Computed values

tetragonal Tb₅BS₄ (I4/m, tetragonal)
functional: r2SCAN+rVV10
spin polarization of the current (negative for minority spin): 0.00 %
root-mean-square band velocity at EF: 7.33 10⁵ m/s
ωp,min over all directions: 3.97 eV
ρ0λ: 20.8 10⁻¹⁶ Ω m²
ρλ along the best axis: 17.5 10⁻¹⁶ Ω m²
ρλ figure of merit along the least favorable axis: 22.9 10⁻¹⁶ Ω m²

triclinic Mn₂Al₁₃ (P1̄, triclinic)
functional: r2SCAN meta-GGA
spin polarization of the current (negative for minority spin): 0.00 %
ωp,min over all directions: 2.87 eV
maximum plasma frequency over all directions: 3.65 eV
ρ0λ: 21.0 10⁻¹⁶ Ω m²
ρλ along the best axis: 17.1 10⁻¹⁶ Ω m²
ρλ figure of merit along the least favorable axis: 26.0 10⁻¹⁶ Ω m²

ScPd (Pm-3m)
functional: r2SCAN meta-GGA
spin polarization of the current (negative for minority spin): 0.00 %
ωp,min over all directions: 6.82 eV
maximum plasma frequency over all directions: 6.82 eV
ρ0λ: 7.8 10⁻¹⁶ Ω m²
ρλ along the best axis: 7.8 10⁻¹⁶ Ω m²
ρλ figure of merit along the least favorable axis: 7.8 10⁻¹⁶ Ω m²

orthorhombic AgCdZn₂ (Cmcm, orthorhombic)
functional: r2SCAN meta-GGA
spin polarization of the current (negative for minority spin): 0.00 %
ωp,min over all directions: 8.10 eV
maximum plasma frequency over all directions: 8.46 eV
ρ0λ: 10.3 10⁻¹⁶ Ω m²
ρλ along the best axis: 9.9 10⁻¹⁶ Ω m²
ρλ figure of merit along the least favorable axis: 10.9 10⁻¹⁶ Ω m²

SrRh3As2 (C2/m)
functional: r2SCAN meta-GGA
spin polarization of the current (negative for minority spin): 0.00 %
ωp,min over all directions: 1.38 eV
maximum plasma frequency over all directions: 3.06 eV
ρ0λ: 28.4 10⁻¹⁶ Ω m²
ρλ along the best axis: 16.3 10⁻¹⁶ Ω m²
ρλ figure of merit along the least favorable axis: 71.3 10⁻¹⁶ Ω m²

tetragonal SrLaPb₆ (P4/mmm, tetragonal)
functional: r2SCAN meta-GGA
spin polarization of the current (negative for minority spin): 0.00 %
ωp,min over all directions: 5.49 eV
maximum plasma frequency over all directions: 6.27 eV
ρ0λ: 12.9 10⁻¹⁶ Ω m²
ρλ along the best axis: 11.0 10⁻¹⁶ Ω m²
ρλ figure of merit along the least favorable axis: 14.2 10⁻¹⁶ Ω m²

monoclinic Ge₂AsTe₆ (C2/c, monoclinic)
functional: r2SCAN+rVV10
spin polarization of the current (negative for minority spin): 0.00 %
root-mean-square band velocity at EF: 4.09 10⁵ m/s
ωp,min over all directions: 2.22 eV
ρ0λ: 33.1 10⁻¹⁶ Ω m²
ρλ along the best axis: 25.9 10⁻¹⁶ Ω m²
ρλ figure of merit along the least favorable axis: 43.9 10⁻¹⁶ Ω m²